{"formula": "cubic Fe3As", "sg": "Pm-3m, #221", "xc": "GGA-PBEsol", "volume of the conventional unit cell [Å³]": 46.52, "number of atoms in the cell": 4}
{"formula": "BAlN2", "sg": "P3m1", "xc": "GGA-PBEsol", "unit cell volume (4 atoms) [Å³]": 32.85}
{"formula": "orthorhombic LaYMg2Co4", "sg": "Pmm2, #25", "xc": "r2SCAN meta-GGA", "conventional cell volume (8 atoms) [Å³]": 153.1, "volume per atom [Å³]": 19.14}
{"formula": "monoclinic Te4Sb3AsI4", "sg": "Cm, #8", "xc": "DFT-LDA", "volume of the unit cell [Å³]": 804.1, "number of atoms in the cell": 24, "volume per atom [Å³]": 33.50}
{"formula": "monoclinic HfSiC2", "sg": "Cm, #8", "xc": "SevenNet-0 (machine-learned potential)", "unit cell volume (Z = 6) [Å³]": 310.5}
{"formula": "Al6N3P2As", "sg": "Pm", "xc": "GGA-PBEsol", "unit cell volume [Å³]": 178.5, "number of atoms in the cell": 12}
{"formula": "monoclinic RbCr3S5", "sg": "C2/m, #12", "xc": "r2SCAN meta-GGA", "unit cell volume [Å³]": 706.0, "number of formula units Z": 4}
{"formula": "NbRu3B", "sg": "Pm-3m", "xc": "mBEEF", "volume of the conventional unit cell (5 atoms) [Å³]": 65.15}